First-principles data

| formula | space group | method | remark | magnetic moment [μB per formula unit] |
|---|---|---|---|---|
| Sr3CuFe2O8 | Pmm2 | r2SCAN+U | - | 0.00 |
| tetragonal Heusler Rh2FeSn | - | revPBE+D3 | - | 3.87 |
| ZrAuIn | #216 | DFT (r2SCAN) | - | 0.00 |
| VCo3Pd2 | C2/m | N12 | doubtful | 2.69 |
| Sc2(SeO3)2(SeO4) | #14 | r2SCAN+rVV10 | - | 0.00 |
| W2CoC2 | #127 | DFT (PBE) | - | 0.00 |
| D019 WCo3 | - | DFT (PBE) | other calculations of this phase find no net moment | 0.73 |
| La4NiSnSb3 | #71 | DFT (r2SCAN) | - | 0.00 |
| Mn3CBi | #221 | DFT (r2SCAN) | the magnetic order is undecided | 0.00 |
| NaBe6Al4SbO15 | #160 | DFT (r2SCAN) | - | 0.00 |
| Mg7MnAs4 | #111 | DFT (PBE) | another spin order may be lower | 2.68 |
| NaTi2SbO6 | #99 | DFT (r2SCAN) | - | 0.00 |
| V2Pd5Cu | #65 | DFT (r2SCAN) | - | 0.21 |
| Cs3Na2CuAs2 | #194 | r2SCAN+rVV10 | - | 0.00 |
| NaCu6InO8 | #200 | DFT (r2SCAN) | - | 0.00 |
| MnIr3Ga2 | #123 | DFT (r2SCAN) | - | 0.00 |
| LiGaSi2N4 | #7 | r2SCAN+rVV10 | - | 0.00 |
| CH4O2N2 | #19 | r2SCAN+D4 | - | 0.00 |
| Fe5In3Ge2 | #63 | DFT (r2SCAN) | - | 0.00 |
| ZrTiAs2 | #186 | DFT (r2SCAN) | - | 0.00 |
| Sr2PtGeO6 | I4/m | DFT (r2SCAN) | - | 0.00 |
| EuMgBi2 | I4/mmm | WC | another spin order may be lower | 6.85 |
| BaZnGa | #187 | DFT (r2SCAN) | - | 0.22 |
| LaBiFeAlO6 | R3 | WC | not the ground state | 5.0 |
| Sr2HfGeO6 | I4/m | hybrid DFT (HSE06) | - | 0.00 |
| CoAg | R-3m | DFT (r2SCAN) | another spin order may be lower | 1.87 |
| TiVSn2S8 | #164 | PBEsol+SOC | another spin order may be lower | 1.00 |
| (H3O)Rb2(HSO4)(SO4)·H2O | #1 | DFT (r2SCAN) | - | 0.00 |
| BiTl2FeO6 | #146 | r2SCAN+rVV10 | not the ground state | 5.0 |
| Hf2NbN2 | #139 | DFT (PBE) | - | 0.00 |
| CrVO3(OH) | Pm | DFT (r2SCAN) | - | 4.00 |
| Np4O4IBr3 | I4mm | rev-vdW-DF2 | another spin order may be lower | 16.00 |